Computed values

Formula  Space group  Case  Theory  Maximum distance from Al to its first-shell neighbors [Å]  Volumetric strain [%]
Ti5Ni3Pd3Al  Imm2  at 12 GPa  DFT-r2SCAN  2.530  -6.368